{"compound": "C₆CoN₆Rb₃", "space_group": "P2₁/c, #14", "system": "mobile electrons", "method": "r²SCAN + SOC", "remark": "The electrons are so heavy that they may hop rather than move in bands, which the calculation assumes", "thermopower at 900 K for a doping level of 1e+18 cm⁻³ [μV/K]": -804, "thermopower at 900 K for a doping level of 1e+19 cm⁻³ [μV/K]": -606, "thermopower at 900 K for a doping level of 1e+20 cm⁻³ [μV/K]": -407, "thermopower at 900 K for a doping level of 1e+21 cm⁻³ [μV/K]": -203}
{"compound": "Na2ZnSiO4", "space_group": "Pc", "method": "DFT (r2SCAN)", "elastic stiffness constant C46 [GPa]": 0.7}